Calculated properties

r²SCAN+rVV10 run on CH3NH3InCl3 in Pm, No. 6 finished: energy above hull = 70 meV/atom, cohesive energy = 3.43 eV/atom, states at Fermi level = 0.07 per eV per atom, unenhanced Sommerfeld coefficient = 2.2 mJ/(mol K²), density = 2.60 g/cm³
DFT-r2SCAN run on NiAs-type cobalt monoantimonide (CoSb) finished: isochoric heat capacity (50 K) = 13.6 J/(mol K), isochoric heat capacity (100 K) = 32.0 J/(mol K), isochoric heat capacity (200 K) = 44.2 J/(mol K), isochoric heat capacity (298 K) = 47.2 J/(mol K), isochoric heat capacity (600 K) = 49.2 J/(mol K), isochoric heat capacity (1000 K) = 49.6 J/(mol K); vs observed: heat capacity 51.2 J/(mol K) (290 to 373 K, mean over 17-100 C)